Computed values

Task: estimate the SevenNet-0+D3(BJ) (machine-learned potential) result for ZrS in I41md.
Answer: unit cell volume 140.5 Å³ and number of atoms in the cell 8